Calculated properties

r²SCAN gives TaNi$_7$ (#225) (+3% axial strain in the [110] direction) a N(E) within ~0.2 eV of E$_F$ of 0.842 states/eV per atom, a spin polarization near E$_F$ of -76.49 % and a largest on-site spin moment of 0.985 μ_B.

r²SCAN predicts that Sc$_4$Ge$_2$O (#139) has a N(E) within ~0.2 eV of E$_F$ of 1.017 states/eV per atom.

mBEEF gives ZrTi$_2$Se$_6$ (#164) (-3.6% axial strain in the [1$\bar{1}$00] direction) a N(E) within ~0.2 eV of E$_F$ of 0.162 states/eV per atom.

PBEsol predicts that WFeCo4Al2 (R-3m) (remark: doubtful: two programs disagree under PBEsol) has a N(E) within ~0.2 eV of E$_F$ of 0.877 states/eV per atom.

HSE06 predicts that Y$_3$TaN$_4$ (#65) has a N(E) within ~0.2 eV of E$_F$ of 0.177 states/eV per atom.

HISS predicts that B11 TiAg (remark: doubtful) has a N(E) within ~0.2 eV of E$_F$ of 0.291 states/eV per atom and an average electron speed at the Fermi level of 4.513 10⁵ m/s.

LDA predicts that RhCo$_6$Pd (#187) has a N(E) within ~0.2 eV of E$_F$ of 0.807 states/eV per atom, a spin polarization near E$_F$ of -35.26 % and a largest on-site spin moment of 1.743 μ_B.

r2SCAN+SOC predicts that ZrHfNbN$_3$ (#156) (biaxial ε$_∥$ = -1.5%, (0001) plane) has a N(E) within ~0.2 eV of E$_F$ of 0.333 states/eV per atom, a ΔE vs. the undeformed cell of 7.642 meV/atom and an avg. in-plane stress (+ = tension) of -7.158 GPa.

HSE06 predicts that Hf2TiVN (P4/mmm) has a N(E) within ~0.2 eV of E$_F$ of 0.504 states/eV per atom.

r2SCAN+SOC gives Ta$_2$ZrSi$_2$C$_5$ (#156) (cell parameters taken from Ta$_2$TiSi$_2$C$_5$) a N(E) within ~0.2 eV of E$_F$ of 0.312 states/eV per atom.

PBEsol gives Fe$_4$CoSn$_2$ (#166) a N(E) within ~0.2 eV of E$_F$ of 0.667 states/eV per atom, a spin polarization near E$_F$ of -14.08 % and a largest on-site spin moment of 2.450 μ_B.

r²SCAN predicts that In3S4 (C2/m) has a N(E) within ~0.2 eV of E$_F$ of 0.159 states/eV per atom and an E − E(Fd$\bar{3}$m) of 5.95 meV/atom.

PBEsol predicts that SiAl$_2$C (#166) has a N(E) within ~0.2 eV of E$_F$ of 0.189 states/eV per atom, an average electron speed at the Fermi level of 10.88 10⁵ m/s, a G$_{Hill}$ of 44.91 GPa, a modulus of elasticity (Hill average) of 120.1 GPa, a c$_{11}$ of 249.1 GPa and a c$_{12}$ of 45.26 GPa.

optB86b-vdW gives SrPdCd$_4$ (#187) a N(E) within ~0.2 eV of E$_F$ of 0.525 states/eV per atom.

vdW-DF3-opt1 predicts that HfZr3Cu2 (P4mm) has a N(E) within ~0.2 eV of E$_F$ of 0.600 states/eV per atom.

rev-vdW-DF2 gives Ti$_3$Sb (#221) a N(E) within ~0.2 eV of E$_F$ of 1.511 states/eV per atom and an average electron speed at the Fermi level of 2.165 10⁵ m/s.

GAM gives Rh$_3$Ir (#221) (+3% axial strain in the [001] direction) a N(E) within ~0.2 eV of E$_F$ of 1.527 states/eV per atom, an average electron speed at the Fermi level of 4.278 10⁵ m/s, a ΔE vs. the undeformed cell of 10.99 meV/atom and a σ (uniaxial, tension positive) of 8.818 GPa.

r²SCAN predicts that Ni$_2$Ga$_2$Al (#164) (ε$_{biax}$ = +1% in the (0001) plane, all other strains zero) has a N(E) within ~0.2 eV of E$_F$ of 0.251 states/eV per atom, a ΔE vs. the undeformed cell of 2.901 meV/atom and an avg. in-plane stress (+ = tension) of 3.299 GPa.

PBEsol predicts that Sr$_2$Ti$_2$Sb$_2$OF$_2$ (#139) (biaxial ε$_∥$ = +2%, (001) plane) has a N(E) within ~0.2 eV of E$_F$ of 0.423 states/eV per atom, a ΔE vs. the undeformed cell of 7.168 meV/atom and an avg. in-plane stress (+ = tension) of 3.053 GPa.

r2SCAN+rVV10 gives GeSiC (#44) a N(E) within ~0.2 eV of E$_F$ of 0.045 states/eV per atom.

HSE06 gives orthorhombic ruthenium diboride (biaxial ε$_∥$ = -1%, (100) plane) a N(E) within ~0.2 eV of E$_F$ of 0.125 states/eV per atom, a ΔE vs. the undeformed cell of 3.811 meV/atom and an avg. in-plane stress (+ = tension) of -6.861 GPa.

r2SCAN+rVV10 predicts that W2TiSi2C5 (R3m) has a N(E) within ~0.2 eV of E$_F$ of 0.334 states/eV per atom.

HISS gives SrCu$_2$GeSi (#107) (cell parameters taken from SrAg$_2$GeSi) a N(E) within ~0.2 eV of E$_F$ of 0.305 states/eV per atom.

LDA gives NbSnPtS$_6$ (#146) a N(E) within ~0.2 eV of E$_F$ of 0.437 states/eV per atom.